First-principles data

Rh3 Te4 (C2/m, no. 12) was studied in DFT (PBEsol), where its conventional cell volume (14 atoms) equals 299.9 Å³.

Within MACE-MPA-0 (machine-learned potential), NbOs3 (Pm-3m) is found to have a conventional cell volume of 61.41 Å³, a number of formula units Z of 1 and a volume per atom of 15.35 Å³.

La8CoAu2 (C2/m) was studied in r2SCAN meta-GGA, where its conventional cell volume equals 717.6 Å³, its number of atoms in the cell equals 22 and its volume per atom equals 32.62 Å³.

Mn3 O24 P6 Te2 Ti1 (R3, no. 146) was studied in r²SCAN+U, where its conventional cell volume (hexagonal axes) equals 1461 Å³ and its number of atoms in the cell equals 108.

Within r2SCAN meta-GGA, Cu3 Sr1 Zn1 (Imma, no. 74) is found to have a conventional cell volume of 377.0 Å³, a number of atoms in the cell of 20 and a volume per atom of 18.85 Å³.

S14 Se10 Te6 W15 (P3, no. 143) was studied in HSE06+D3, where its conventional cell volume equals 869.8 Å³ and its number of formula units Z equals 1.

Te1 Zn1 (P3m1, no. 156) was studied in PET-OMAD-S (machine-learned potential), where its conventional cell volume equals 448.2 Å³ and its number of atoms in the cell equals 16.

Within HSEsol, Be1 S2 Zn1 (Pmc2_1, no. 26) is found to have a conventional cell volume of 132.4 Å³ and a number of formula units Z of 2.

C4 Ti3 Zr1 (Pm-3m, no. 221) was studied in DFT (PBEsol), where its conventional cell volume equals 85.54 Å³, its number of atoms in the cell equals 8 and its volume per atom equals 10.69 Å³.

Cu1 In2 (Fm-3m, no. 225) was studied in DFT-LDA, where its conventional cell volume (Z = 4) equals 235.0 Å³ and its volume per atom equals 19.58 Å³.

Within MACE-MPA-0 (machine-learned potential), Mg3 O5 Zn2 (R-3m, no. 166) is found to have a conventional cell volume (hexagonal axes) of 295.8 Å³, a number of atoms in the cell of 30 and a volume per atom of 9.859 Å³.

Al4 As1 Sb3 (R-3m, no. 166) was studied in DFT-LDA, where its conventional cell volume (hexagonal axes, 24 atoms) equals 512.8 Å³.